Simulation summary

* NiRuCo6 (Pmm2, #25): DFT-LDA magnetic moment 1.2 Bohr magnetons per atom
* 2L-PbBi2S4: r2SCAN+rVV10 (remark: this method failed a lab check: work of separation) work of separation 0.279 J/m^2
* SnOHCl (C2/m, #12): r2SCAN+rVV10 computed lowest direct energy gap with spin–orbit effects 2.75 eV
* Sn2Al4La3 (C2/m, #12): r2SCAN meta-GGA maximum ρλ over the transport axes 39.5 ×10⁻¹⁶ Ω m²
* C7H14ClN10O6Pr (P-1, #2): HSE06 hybrid DFT (remark: 4f levels left out) computed bandgap in the monolayer limit 5.51 eV
* In2S (C2/m, #12): DFT (PBEsol) volume per atom 25 Å3/atom
* Sr9Sn3O2 (P-3m1), interstitial Al: r2SCAN, against HSE06's band edges donor CTL below the CB minimum 0.18 eV, acceptor ionisation energy (E_A − E_V) 0.16 eV, distance of the deepest charge transition level from the closer band edge 0.16 eV
* La6Ge2SbSe3 (C2/m): r2SCAN+rVV10 CIELAB lightness L* 62, CIE 1976 a* coordinate 1, yellowness (b*) -3, chroma (C*_ab) 3